DFT results

SevenNet-l3i5 (machine-learned potential) run on pyrite-type platinum diphosphide [Pa3̄] finished: volume of the unit cell = 190.6 Å³, number of formula units Z = 4
DFT-r2SCAN run on calcium dioxide [C2/c] finished: unit cell volume = 147.7 Å³, number of atoms in the cell = 12
r2SCAN+U run on Fe₄Mn₂BaO₁₁ [P6₃/mmc] finished: cell volume V (Z = 2) = 383.0 Å³
EAM (force field) run on TaCu2Al [P63/mmc] finished: cell volume V = 119.3 Å³, number of atoms in the cell = 8
DFT-PBEsol run on orthorhombic dinickel silicide finished: conventional cell volume (Z = 4) = 127.3 Å³
HSEsol run on NiAs-type PbPt finished: cell volume V = 85.44 Å³, number of atoms in the cell = 4, volume per atom = 21.36 Å³
PET-OMAD-S (machine-learned potential) run on In₂PdPt [C2/m] finished: unit-cell volume = 142.1 Å³, number of formula units Z = 2, volume per atom = 17.77 Å³
DFT-PBEsol run on InSeO₃H [P1̄] finished: unit-cell volume = 160.4 Å³, number of atoms in the cell = 12
PET-MAD-S 1.6 (machine-learned potential) run on Sc₅AsTe₄ [Immm] finished: conventional cell volume (Z = 2) = 489.3 Å³
MACE-MPA-0+D3(BJ) (machine-learned potential) run on AlCd₂NaTe₄ [I4̄2m] (remark: doubtful: it relaxed to a cell whose proportions differ from the given one's by over 8%) finished: volume of the conventional unit cell (16 atoms) = 541.5 Å³, volume per atom = 33.84 Å³
DFT-PBEsol run on Cu2ZnI4 [I-42m] finished: unit-cell volume = 417.5 Å³, number of formula units Z = 2, volume per atom = 29.82 Å³
r2SCAN+rVV10 run on ZnCuSc [Cmcm] finished: volume of the unit cell (Z = 4) = 189.7 Å³
DFT-r2SCAN run on GaZn₇Ba₂ [P4̄m2] finished: volume of the unit cell (Z = 1) = 219.8 Å³
r2SCAN+rVV10 run on α-germanium monotelluride finished: cell volume V (hexagonal axes) = 163.0 Å³, number of atoms in the cell = 6
Stillinger-Weber (force field) run on CdHgS2 [P-4m2] finished: conventional cell volume = 99.94 Å³, number of formula units Z = 1
DFT-r2SCAN run on ZnRu₆V₅ [Immm] finished: cell volume V (24 atoms) = 319.7 Å³, volume per atom = 13.32 Å³
DFT-r2SCAN run on In₂IrLa [Cmcm] finished: unit-cell volume (16 atoms) = 391.4 Å³
PET-OMat-S (machine-learned potential) run on Ta₄N₄SeS₃ [I4mm] finished: unit cell volume (24 atoms) = 317.8 Å³
DFT-PBEsol run on gold [Fm3̄m] finished: volume of the conventional unit cell = 68.01 Å³, number of atoms in the cell = 4, volume per atom = 17.00 Å³
DFT-r2SCAN run on PtPdLa₄ [P4/mcc] finished: unit cell volume = 353.4 Å³, number of formula units Z = 2
Stillinger-Weber (force field) run on Zn₂Cd₂S₃Te [P3m1] finished: unit cell volume = 193.5 Å³, number of formula units Z = 1
r2SCAN+rVV10 run on holmium oxide bromide [Pmmn] finished: volume of the unit cell (6 atoms) = 139.1 Å³
DFT-r2SCAN run on AlAcO₃ [Pm3̄m] finished: cell volume (Z = 1) = 57.55 Å³
DFT-r2SCAN run on AlPt₆Nb [P4/mmm] finished: unit cell volume (8 atoms) = 121.8 Å³, volume per atom = 15.23 Å³
DFT-PBEsol run on ZnGeN2 [Pmn21] finished: unit cell volume (8 atoms) = 92.49 Å³, volume per atom = 11.56 Å³
DFT-PBEsol run on VTa₃C₄ [P2₁/m] finished: unit cell volume (Z = 2) = 167.7 Å³
MS2 run on In₄P₆S₁₈ [P2₁/c] finished: conventional cell volume = 1350 Å³, number of atoms in the cell = 56
BEEF-vdW run on Cd₂SrSb₂ [P3̄m1] finished: cell volume = 161.5 Å³, number of formula units Z = 1, volume per atom = 32.30 Å³
DFT-PBEsol run on NbScLi₄N₄ [P2/m] finished: cell volume V (Z = 1) = 93.80 Å³
DFT (LDA) run on tetragonal zirconium oxide finished: conventional cell volume = 64.84 Å³, number of atoms in the cell = 6
r2SCAN+D3(BJ) run on SBr₃ [Cm] finished: unit cell volume = 474.8 Å³, number of atoms in the cell = 16, volume per atom = 29.67 Å³
DFT-PBEsol run on ordered In₀.₇₅Al₀.₂₅ [Cmmm] finished: volume of the unit cell = 187.9 Å³, number of atoms in the cell = 8